First-principles data

Q: What does PBEsol give for AgNa3O2 (space group No. 72)?
A: The volume of the unit cell is 347.7 Å³, the number of atoms in the cell is 24 and the volume per atom is 14.49 Å³.